{"formula": "Zr4Pt", "sg": "I4/m", "xc": "DFT-r2SCAN", "partial DOS of Zr 4d states at EF per eV and Zr atom": 0.86, "partial DOS of Pt 5d states at EF per eV and Pt atom": 0.16}
{"formula": "Gd1 Ge1 Sn1", "sg": "Cmcm", "xc": "DFT-r2SCAN", "partial DOS of Gd 5d states at EF per eV and Gd atom": 0.52, "partial DOS of Gd 4f states at EF per eV and Gd atom": 0.036, "partial DOS of Sn 5s states at EF per eV and Sn atom": 0.039, "partial DOS of Sn 5p states at EF per eV and Sn atom": 0.40, "partial DOS of Ge 4s states at EF per eV and Ge atom": 0.016, "partial DOS of Ge 4p states at EF per eV and Ge atom": 0.22}
{"formula": "Au1 La1 Y1 Zn1", "sg": "F-43m", "xc": "DFT-r2SCAN", "partial DOS of La 5d states at EF per eV and La atom": 0.88, "partial DOS of La 4f states at EF per eV and La atom": 0.12, "partial DOS of Y 4d states at EF per eV and Y atom": 0.61, "partial DOS of Au 5d states at EF per eV and Au atom": 0.095, "partial DOS of Zn 3d states at EF per eV and Zn atom": 0.008}
{"formula": "Al1 B4 Pu1", "sg": "Pbam", "xc": "DFT-r2SCAN", "partial DOS of Pu 6d states at EF per eV and Pu atom": 0.030, "partial DOS of Pu 5f states at EF per eV and Pu atom": 0.57, "partial DOS of Al 3p states at EF per eV and Al atom": 0.004, "partial DOS of B 2p states at EF per eV and B atom": 0.010}